According to r2SCAN+rVV10, Rb3Sb7 (space group R3m) has an E$_f$ of -0.3 eV/atom.